cubic Al2Ga3Cu3P2Se6 (space group I-43m), (110)-oriented surface by r²SCAN+rVV10 => γ_surf 0.68 J/m2
tetragonal Al4N3Sb (space group P-4m2) by DFT-LDA => average DOS within approximately ±0.2 eV of the Fermi level 0.319 states/eV per atom
glassy O60La20Al20, Zr on the Al site, mean over sites, Fermi level at the valence band's top, against ω-Zr and fcc Al by r²SCAN (remark: the same calculation in HSE06 failed its lab check; a learned potential made the glass) => ΔEf (charge state +1) -2.47 eV, ΔEf (charge state 0) 1.12 eV, ΔEf (charge state -1) 5.31 eV
rhombohedral Bi2Ca3Te6 (space group R-3m) by AMSET without the carriers' screening of phonons (r²SCAN's bands fitted to HSE06's, with spin-orbit coupling) => μh (p = 10¹⁹ cm⁻³, 600 K, AMSET) 12 cm²/Vs
cubic SnAu2Y (space group Fm-3m) by r²SCAN => G-modulus 17.3 GPa, modulus of elasticity 49.1 GPa, Poisson's ratio 0.42, density 11.7 g/cm^3, bulk modulus under hydrostatic loading 98.7 GPa, universal anisotropy index A^U 4.7
SnGeVO6 (space group P42nm), at 300 K by r²SCAN+U => phonon thermal conductivity (κph) 16 W m-1 K-1, kL (no isotope scattering) 16 W m-1 K-1, κph with boundary scattering for 100 nm grains 9.5 W m-1 K-1, lattice contribution to the thermal diffusivity 5.6 mm²/s, isochoric volumetric heat capacity 2.86 MJ/(m³ K), heat-capacity-weighted anharmonic linewidth (% of frequency) 1.3
Na3P3O6N3H3·H2O (space group C2), electrons by r²SCAN+SOC => 600 K Seebeck coefficient when doped to 1e+18 carriers per cubic centimeter -501 μV/K, 600 K Seebeck coefficient when doped to 1e+19 carriers per cubic centimeter -305 μV/K, 600 K Seebeck coefficient when doped to 1e+20 carriers per cubic centimeter -130 μV/K
monoclinic KGaS2O8 (space group C2/m) by r²SCAN shifted to the HSE06 gap => threshold energy for direct absorption of 1 per micrometer 7.56 eV, computed excess of the optical onset over the energy gap 0.78 eV, threshold energy for direct absorption of 10 per micrometer 7.80 eV, coefficient of direct absorption for 589 nm light 0.00 per μm, photovoltaic efficiency limit of a 0.5 μm film from direct optical transitions 0.0 %